Simulation summary

Q: What does PET-MAD-S 1.6 (machine-learned potential) give for CSe₂ [Pa3̄] (4 GPa) (remark: doubtful: it includes the strain energy of another functional's geometry)?
A: The enthalpy relative to the P42/mnm phase is -20.81 meV/atom.